DFT results

Crystal; Symmetry; Functional; Result
orthorhombic Ti4NiGa3; Pmm2, #25; r2SCAN; "electrons per atom (filled shells, Ga 4p) 2.5; band centre from the Fermi level (filled shells, Ga 4p) -3.04 eV"
tetragonal La2Pd4AuSn3; P-4m2, #115; r2SCAN; "electrons per atom (filled shells, La 5d) 2.0; band centre from the Fermi level (filled shells, La 5d) -2.27 eV; electrons per atom (filled shells, La 4f) 0.2; band centre from the Fermi level (filled shells, La 4f) -1.72 eV; electrons per atom (filled shells, Pd 4d) 9.3; band centre from the Fermi level (filled shells, Pd 4d) -3.19 eV"
monoclinic magnesium metagermanate (MgGeO3); P2_1/m, #11; r²SCAN+rVV10; "electrons per atom (filled shells, Ge 4s) 0.5; band centre from the valence band top (filled shells, Ge 4s) -6.88 eV; electrons per atom (filled shells, Ge 4p) 1.0; band centre from the valence band top (filled shells, Ge 4p) -3.77 eV; electrons per atom (filled shells, O 2p) 5.2; band centre from the valence band top (filled shells, O 2p) -2.04 eV"
monoclinic C14H10IN; Cc, #9; r²SCAN+rVV10; "electrons per atom (filled shells, C 2p) 2.8; band centre from the valence band top (filled shells, C 2p) -4.86 eV; electrons per atom (filled shells, H 1s) 0.7; band centre from the valence band top (filled shells, H 1s) -6.04 eV; electrons per atom (filled shells, N 2p) 3.3; band centre from the valence band top (filled shells, N 2p) -6.31 eV"